{"compound": "AgZnZr6", "space_group": "Pm-3", "method": "DFT (PBEsol)", "unit-cell volume [Å³]": 161.7, "number of formula units Z": 1}
{"compound": "C6N12O16", "space_group": "P21/c", "method": "HSE06+D3", "unit cell volume [Å³]": 817.2, "number of formula units Z": 2}
{"compound": "YSeI", "space_group": "Pmmn", "method": "r2SCAN+rVV10", "unit cell volume (6 atoms) [Å³]": 210.7, "volume per atom [Å³]": 35.12}
{"compound": "Zn2GaSbN4", "space_group": "Pna21", "method": "r2SCAN+rVV10", "conventional cell volume (Z = 4) [Å³]": 394.6, "volume per atom [Å³]": 12.33}
{"compound": "AlMg4Ca5", "space_group": "P4/mmm", "method": "r2SCAN meta-GGA", "volume of the conventional unit cell (Z = 1) [Å³]": 300.4}
{"compound": "Ga2RhCa", "space_group": "Cmcm", "method": "r2SCAN meta-GGA", "volume of the conventional unit cell (Z = 4) [Å³]": 303.8, "volume per atom [Å³]": 18.99}
{"compound": "Sn2Y", "space_group": "Cmcm", "method": "DFT (PBE)", "cell volume (12 atoms) [Å³]": 318.7}
{"compound": "WZ GaAs", "method": "DFT (PBEsol)", "volume of the conventional unit cell [Å³]": 92.91, "number of formula units Z": 2}
{"compound": "ZrS2", "space_group": "P-3m1", "method": "r2SCAN+rVV10", "unit cell volume [Å³]": 68.52, "number of formula units Z": 1}
{"compound": "Fe2RuOsP4", "space_group": "Pm", "method": "MACE-MPA-0 (machine-learned potential)", "cell volume [Å³]": 99.26, "number of formula units Z": 1, "volume per atom [Å³]": 12.41}
{"compound": "Sn2Ge3Si3", "space_group": "Pm", "method": "DFT (PBE)", "cell volume [Å³]": 202.6, "number of formula units Z": 1}
{"compound": "ZrCdNAs", "space_group": "R-3m", "method": "DFT (PBEsol)", "unit cell volume (hexagonal axes) [Å³]": 415.1, "number of formula units Z": 6}
{"compound": "Mn2Co3Al", "space_group": "Cmmm", "method": "PET-OMat-S (machine-learned potential)", "cell volume [Å³]": 137.9, "number of formula units Z": 2}
{"compound": "AlB2AsPSb", "space_group": "Cm", "method": "r2SCAN meta-GGA", "unit cell volume [Å³]": 420.7, "number of atoms in the cell": 24}
{"compound": "InTi4C2Se", "space_group": "P-6m2", "method": "AM05", "cell volume [Å³]": 110.8, "number of atoms in the cell": 8}
{"compound": "CaCdSn6S8", "space_group": "P-42m", "method": "DFT (PBE)", "volume of the unit cell [Å³]": 530.3, "number of atoms in the cell": 16, "volume per atom [Å³]": 33.14}
{"compound": "La3In2Si", "space_group": "P-3m1", "method": "MACE-MPA-0 (machine-learned potential)", "cell volume [Å³]": 172.9, "number of atoms in the cell": 6}
{"compound": "C20H32O2Si4", "space_group": "P-1", "method": "r2SCAN+rVV10", "cell volume (58 atoms) [Å³]": 551.0}
{"compound": "B2 RhFe", "space_group": "Pm-3m", "method": "rSCAN", "unit cell volume (2 atoms) [Å³]": 26.72, "volume per atom [Å³]": 13.36}
{"compound": "Cd4P2Se", "space_group": "P42/nmc", "method": "r2SCAN meta-GGA", "unit cell volume (14 atoms) [Å³]": 353.6}
{"compound": "ordered VI0.5Br1.5", "space_group": "C2/m", "method": "r2SCAN+U+rVV10", "cell volume (24 atoms) [Å³]": 669.6, "volume per atom [Å³]": 27.90}
{"compound": "CuNaSe", "space_group": "P4/nmm", "method": "MACE-MPA-0 (machine-learned potential)", "volume of the conventional unit cell (Z = 2) [Å³]": 115.8}
{"compound": "C12H7BrCl2O3S", "space_group": "P-1", "method": "r2SCAN+rVV10", "cell volume (52 atoms) [Å³]": 644.3}
{"compound": "PdYGe2", "space_group": "Immm", "method": "r2SCAN meta-GGA", "unit-cell volume [Å³]": 617.9, "number of atoms in the cell": 32}
{"compound": "rhombohedral BaTiO3", "space_group": "R3m", "method": "DFT (PBE)", "unit-cell volume (hexagonal axes) [Å³]": 202.1, "number of formula units Z": 3}
{"compound": "TaW", "space_group": "I41/amd", "method": "EAM (force field)", "cell volume V (16 atoms) [Å³]": 268.3}
{"compound": "Al2BiScO6", "space_group": "R3", "method": "MACE-MPA-0 (machine-learned potential)", "unit-cell volume (hexagonal axes, Z = 3) [Å³]": 324.2}
{"compound": "tetragonal FeTe", "space_group": "P4/nmm", "method": "r2SCAN meta-GGA", "unit-cell volume (4 atoms) [Å³]": 106.8}
{"compound": "ErS", "space_group": "Fm-3m", "method": "PET-OMat-S (machine-learned potential)", "remark": "not the ground state", "unit cell volume [Å³]": 162.7, "number of formula units Z": 4}
{"compound": "Sn4GaZn3Sr2", "space_group": "P-4m2", "method": "r2SCAN meta-GGA", "unit-cell volume (Z = 1) [Å³]": 248.1, "volume per atom [Å³]": 24.81}
{"compound": "ThCaK2S4", "space_group": "P2/m", "method": "r2SCAN+rVV10", "unit-cell volume [Å³]": 216.9, "number of formula units Z": 1}
{"compound": "Al2GaBP4", "space_group": "Imm2", "method": "r2SCAN meta-GGA", "conventional cell volume [Å³]": 294.4, "number of formula units Z": 2}